| Formula | Symmetry | System | Functional | Result |
|---|---|---|---|---|
| lead platinum bromide PbPtBr6 | No. 15 | - | r²SCAN+rVV10 | energy above hull 7 meV/atom; cohesive energy 2.89 eV/atom; density 6.18 g/cm³; formation energy with spin-orbit coupling -0.583 eV/atom |
| YSn intermetallic | No. 62 | - | DFT-r2SCAN | resistivity times mean free path along worst axis 66.0 ×10⁻¹⁶ Ω m² |
| In3Ga3As2Sb4 | No. 156 | fixed In3Al3As2Sb4 cell | SevenNet-l3i5 (machine-learned potential) | lowest optical phonon at the zone centre (negative if imaginary) 21.51 cm⁻¹ |
| C8H9N3O3 | No. 4 | - | r²SCAN+rVV10 | formation energy -0.16 eV per atom |